DFT results

Q: What does DFT-r2SCAN give for lanthanum diarsenide (LaAs₂) [Cc]?
A: The switching barrier upper bound is 71.6 meV/atom, the polar well depth upper bound is 71.6 meV/atom and the non-polar reference's energy above the crystal is 71.6 meV/atom.

Task: estimate the DFT-r2SCAN result for Na₃VOS₃ [Cmc2₁].
Answer: switching barrier upper bound 471 meV/atom, ideal switching field upper bound 199 MV/cm and non-polar reference's energy above the crystal 471 meV/atom